Computed values

Calculations on IrPS (#198) with MS0 yield a volume of the unit cell (Z = 4) of 179.4 Å³ and a volume per atom of 14.95 Å³. Calculations on Hf2WGa3 (R-3m) with N12 yield a volume of the conventional unit cell (hexagonal axes, Z = 3) of 302.4 Å³. Calculations on bcc Na with PBEsol+D3(BJ) yield a unit cell volume of 65.49 Å³ and a number of atoms in the cell of 2. Calculations on LaPd2Si3 (P6/mmm) with DFT (PBEsol) yield a unit cell volume of 101.4 Å³ and a number of formula units Z of 1. Calculations on MgHf$_{3}$C$_{4}$ (#221) with DFT (PBEsol) yield a cell volume V (8 atoms) of 97.49 Å³. Calculations on ScBN$_{2}$ (#164) with PET-OMat-S (machine-learned potential) yield a volume of the conventional unit cell (12 atoms) of 102.6 Å³ and a volume per atom of 8.549 Å³. With DFT (r2SCAN), we obtain for Nb$_{2}$PtPd (#123) a cell volume V (Z = 1) of 64.50 Å³. Calculations on CdGa$_{2}$O$_{4}$ (#160) with GFN1-xTB (tight binding) yield a cell volume (hexagonal axes) of 563.1 Å³ and a number of formula units Z of 6. With WC, we obtain for AlGaS$_{3}$ (#9) a unit-cell volume (Z = 4) of 426.7 Å³. With PET-OMat-S (machine-learned potential), we obtain for ordered Al$_{0.5}$Ga$_{0.5}$N (#160) a unit cell volume (hexagonal axes, 12 atoms) of 134.3 Å³. With r2SCAN+rVV10, we obtain for GaBi (P-1) a volume of the unit cell of 110.2 Å³ and a number of formula units Z of 2. Calculations on rock salt InN (#225) with DFT (PBE) yield a cell volume (Z = 4) of 104.4 Å³ and a volume per atom of 13.05 Å³.